First-principles data

When Mg2SnCdSe4 (C2/m) (-1.5% biaxial strain in the (010) plane) is calculated with HSE06 hybrid DFT, the longest distance from Se to its first shell of neighbours is 2.953 Å and the strain normal to the (010) plane is 1.236 %.